First-principles data

Compound; Space group; Theory; Formation enthalpy [eV atom⁻¹]; experiment
Co1 Hf3 Sb2 Ti3; P6̄2m, #189; DFT (LDA); -0.49; -
K3AlF6; Fm-3m; r²SCAN+rVV10; -3.47; K3AlF6 (I41/a): formation enthalpy -3326.3 kJ/mol (298 K)
Ni5 Ta1; P6̄2m, #189; hybrid DFT (HSE06); -0.08; -
Mg2PdSi2; P4/mbm; hybrid DFT (HSE06); -0.41; -
LiY3Ga2; P-3m1; DFT (r2SCAN); -0.49; -
Ag1 Ba2 N1 Zn1; P4/mmm, #123; DFT (r2SCAN); -0.28; -
Br5 Cd1 K2 Na1; Cmc2₁, #36; r²SCAN+rVV10; -1.62; -
ScNbP; Pnma; DFT (r2SCAN); -1.16; -